DFT results

With DFT-HSE06, we obtain for Cd1 Mn1 Te3 Zn1 (space group Imm2, No. 44) a unit cell volume (12 atoms) of 386.3 Å³. With PET-MAD-S 1.6 (machine-learned potential), we obtain for Cd1 Si1 Sr1 (space group I-4m2, No. 119) a volume of the unit cell (12 atoms) of 318.1 Å³ and a volume per atom of 26.51 Å³. With r²SCAN+rVV10, we obtain for BaCdGe (space group P-6m2) a unit cell volume of 90.66 Å³, a number of formula units Z of 1 and a volume per atom of 30.22 Å³. Calculations on FeRh4 (space group I4/m) with PET-OMat-S (machine-learned potential) (remark: not the ground state) yield a conventional cell volume of 133.3 Å³ and a number of atoms in the cell of 10. With DFT-r2SCAN, we obtain for rock-salt SnSe (space group Fm-3m) a unit-cell volume of 218.2 Å³ and a number of atoms in the cell of 8. Calculations on As2 Ga1 Y6 (space group P-62m, No. 189) with PET-MAD-S 1.6 (machine-learned potential) yield a unit cell volume (9 atoms) of 228.8 Å³. Calculations on N1 Nb1 (space group P-62m, No. 189) with DFT-PBE yield a cell volume V (6 atoms) of 69.75 Å³. With DFT-PBEsol, we obtain for KSnAs (space group P63mc) a unit-cell volume (Z = 2) of 185.8 Å³. Calculations on LaCr4N4 (space group I4/m) with DFT-r2SCAN yield a unit cell volume (Z = 2) of 201.4 Å³. Calculations on Mg1 Ni2 Zr1 (space group Immm, No. 71) with PET-OMat-S (machine-learned potential) yield a volume of the conventional unit cell (8 atoms) of 121.5 Å³ and a volume per atom of 15.18 Å³. With BLYP, we obtain for Pd5Tl (space group Cmmm) a volume of the conventional unit cell (Z = 2) of 212.6 Å³. With DFT (LDA), we obtain for ScGe2TaO6 (space group Fm-3m) a conventional cell volume of 497.1 Å³ and a number of atoms in the cell of 40.